Computed values

formula & space group & theory & remark & result \\
\hline
FePd$_{3}$ & I4/mmm & mBEEF & - & total magnetic moment 4.18 μB/formula unit \\
Mg$_{2}$ZnO$_{3}$ & Cmc2$_{1}$ & r2SCAN+rVV10 & - & total magnetic moment 0.00 μB per formula unit \\
BaCu3Al2 & Cmmm & DFT-r2SCAN & - & total magnetic moment 0.00 μB per formula unit \\
Ba2Rh4Sn3Bi & P-4m2 & DFT-r2SCAN & - & total magnetic moment per formula unit 0.32 μB \\
VFe2Rh & I4/mmm & BEEF-vdW & doubtful; another spin order may be lower & magnetic moment 4.03 μB per formula unit \\
Ag$_{2}$Pd$_{2}$Ni & P2/m & DFT-HSE06 & another spin order may be lower & net moment 1.04 μB/formula unit \\
brannerite-type magnesium metavanadate & C2/m & DFT-r2SCAN & - & magnetic moment 0.00 μB per formula unit \\
CaMnSe$_{3}$ & I4/m & vdW-DF-cx & not the ground state & net magnetic moment 0.00 μB per formula unit \\
NaLiCaZrF$_{8}$ & I$\bar{4}$ & DFT-HSE06 & - & magnetic moment 0.00 μB/formula unit \\
YZnSb & P63/mmc & DFT-r2SCAN & - & total magnetic moment per formula unit 0.00 μB \\
Al$_{2}$TeSe & P$\bar{6}$m2 & r2SCAN+rVV10 & - & total magnetic moment 0.00 μB per formula unit \\
Cr$_{2}$Si & P$\bar{3}$m1 & DFT-PBE & doubtful & magnetic moment 1.88 μB per formula unit \\